| compound | space group | system | expt. | functional | remark | result |
|---|---|---|---|---|---|---|
| YPtGa2Al4 | P4/mmm | - | - | r2SCAN | - | reflection dip wavelength λ_dip 410 nm; dip reflectivity R_dip 50 % |
| CaMnF₆ | R3̄ | -4.5% uniaxial strain along [0001] | unstrained CaMnF6 (LiSbF6 type, R-3): density 3.07 g/cm³ (powder, X-ray density) | HSE06 | - | volumetric mass density 2.776 g/cc; average nearest-neighbour interatomic distance 1.855 Å; shortest Ca nearest-neighbour distance 2.259 Å; maximum first-shell Ca–neighbour separation r_max 2.259 Å; average strain perpendicular to the loading direction 2.170 % |
| Li₂ZnGe | F4̄3m | - | - | BEEF-vdW | - | ΔE_f -0.3 eV atom⁻¹ |
| MgRhF₆ | P312 | - | - | r²SCAN and HSE06 | - | high-frequency dielectric constant ε_∞ 2.63; ionic contribution to the dielectric constant 2.90; index of refraction 1.62; optical birefringence 0.022; reflectivity below the band gap 0.056; electronic polarizability 7.80 Å³ per formula unit |
| Zr₃CoAu | C2/m | - | - | r2SCAN | - | computed band gap 0.0 eV |
| MgNi₂PdN | P4/mmm | - | - | r2SCAN | - | unscreened Drude plasma frequency ħω_p 3.74 eV; minimum unscreened ħω_p over polarizations 2.78 eV; lowest plasmon frequency 16.20 eV; plasmonic FOM (−Re ε/Im ε) at 633 nm 0.10; solar absorptance of an opaque sample 48 %; luminous transmittance of a 10 nm thick film 33 % |
| Bi₂ZnS₄ | Fd3̄m | - | - | r²SCAN+rVV10 | - | splitting of the top two valence bands 0.00 eV |
| silver metaphosphate | P2₁/c | - | - | r2SCAN | - | ΔE_f -1.7 eV atom⁻¹ |
| Mg₃Mn₂Al₁₈ | Fd3̄m | (1 1 0) facet, half a plane of MgMn termination above 2 Al | - | r2SCAN | - | half the trace of the surface stress tensor (tensile positive) 2.0 N/m |
| hafnium disulfide | P6₃/mmc | niobium dopant on a hafnium site, in the growth that favours it most | - | r²SCAN+rVV10 with HSE06 band edges | - | defect formation energy of the +1 charge state for E_F at the valence band edge -0.18 eV; defect formation energy of the 0 charge state for E_F at the valence band edge 0.86 eV; defect formation energy of the -1 charge state for E_F at the valence band edge 2.41 eV |
| Pt₄Cu₁₅Au | P4/mmm | - | - | r2SCAN | - | mean imaginary part of the interband dielectric function from 800 to 2500 nm 32 |
| orthorhombic SrBi₂Ta₂O₉(100)/orthorhombic SiS₂(010) stack | - | - | - | r²SCAN+rVV10 with HSE06 band edges | - | VBO (SrBi₂Ta₂O₉ relative to SiS₂) -0.982 eV; CBO (SrBi₂Ta₂O₉ relative to SiS₂) -1.12 eV |
| Ba₂MnBr₆ | P2₁/c | - | - | r²SCAN+U+rVV10 | - | magnitude of C_Q(Mn) 17.1 MHz; maximum manganese nuclear quadrupole resonance (NQR) frequency 4.61 MHz |
| RbNaMnCl₆ | P312 | - | - | r²SCAN+U+rVV10 | - | valence-band hole effective mass within the ab plane 32 m₀; hole effective mass along the c axis 21 m₀ |
| orthorhombic W₂C(010) contact on tetragonal CuInSe₂(101) | - | - | - | r²SCAN+rVV10 with HSE06 band edges | this method failed a lab check: a barrier's change between two metals on one substrate | electron barrier height -0.00260 eV; hole barrier height 0.744 eV |
| wurtzite zinc oxide | - | migration of the fluorine interstitial, 1- charge state | - | RPA+ on HSE06's orbitals | this method missed its lab check | barrier height for (0 0 1) in-plane migration 0.85 eV |